Calculated properties

compound & symmetry & system & method & workfunction [eV] \\
\hline
PtAs2O6(2-1-11) surface & P-31m, #162 & - & r²SCAN & 5.7 \\
La5Ni6In11 & Cmmm & (100) surface, ending in Ni over 2 Ni & r²SCAN & 3.9 \\
ScTe3 & Cmcm, #63 & two-dimensional crystal, 1-layer slab & rVV10 & 4.8 \\
orthorhombic TiPd martensite(111) surface & - & - & r²SCAN & 4.0 \\